First-principles data

[MS-PBEl] tetragonal Ba2Br2MgS2 (I4/mmm): unit-cell volume = 424.8 Å³, number of formula units Z = 2
[r2SCAN] tetragonal AgAu5Zn2 (I4/mmm): unit-cell volume (Z = 2) = 266.0 Å³
[r2SCAN+rVV10] Ti2S2SeTe (P3m1): unit-cell volume = 132.6 Å³, number of atoms in the cell = 6
[MACE-MPA-0 (machine-learned potential)] tetragonal Ba2CuNPt (P4/mmm): unit-cell volume = 130.2 Å³, number of atoms in the cell = 5, volume per atom = 26.03 Å³